DFT results

crystal  symmetry  theory  remark  result
HfAuZnIn  F-43m  HSE  doubtful  average band velocity magnitude at EF 5.362 10⁵ m/s
cubic CdF2 (111)/M-fergusonite PrNbO4 (22-1) junction  -  r2SCAN+rVV10 with HSE06 band edges  4f levels left out  hole barrier from CdF2 into PrNbO4 -1.74 eV; electron barrier from PrNbO4 into CdF2 -1.75 eV
hexagonal TaS2 (tantalum disulphide)  P-6c2, hexagonal  r2SCAN+rVV10  -  E_exf 18.3 meV/Å^2
monoclinic ordered YAgSe0.75S0.25Te  Pm, monoclinic  rVV10  -  calculated bandgap 1.50 eV